Compound  Space group  Functional  Magnetic moment [μ_B/atom]
La4O5  P2/m  r²SCAN  0.00